DFT results

Ta2CB in P-6m2 by HSE03 => unit-cell volume (4 atoms) 54.37 Å³
ordered W0.5Mo0.5Te2 in P-6m2 by rev-vdW-DF2 => unit cell volume 152.5 Å³, number of atoms in the cell 6, volume per atom 25.41 Å³
Nb2Mn3Si in R-3m by BLYP => unit cell volume (hexagonal axes) 252.2 Å³, number of formula units Z 3
Ba2LiAg3Ge4 in P-4m2 by PBEsol => conventional cell volume 223.2 Å³, number of atoms in the cell 10